Sc4NiPt3Sb4 (P-43m) by PET-OMAD-S (machine-learned potential) → isotropically averaged linear thermal expansion coefficient (TEC) at 300 K 9.258 ppm/K, overall Grueneisen parameter (T = 300 K) 1.649, constant-pressure heat capacity at 300 K 286.7 J/(mol K), entropy at 298.15 K 407.9 J/(mol K)
MoSbO5 (Pc) by PET-MAD, harmonic, at constant volume, on a structure that the potential relaxed and DFT didn't → harmonic heat capacity at 298 K by a learned potential 130.9 J/(mol K)
MnHfSnO6 (P42nm) by r2SCAN+U → vibrational entropy S_vib at T = 50 K 8.1 J/(mol K), vibrational entropy S_vib at T = 100 K 34.2 J/(mol K), vibrational entropy S_vib at T = 200 K 97.2 J/(mol K), vibrational entropy S_vib at T = 298 K 155.7 J/(mol K), vibrational entropy S_vib at T = 600 K 288.0 J/(mol K), vibrational entropy S_vib at T = 1000 K 396.9 J/(mol K)
GaSi3N5 (Pm) by PET-MAD, harmonic, at constant volume, on a structure that the potential relaxed and DFT didn't → harmonic heat capacity at 298 K by a learned potential 128.7 J/(mol K)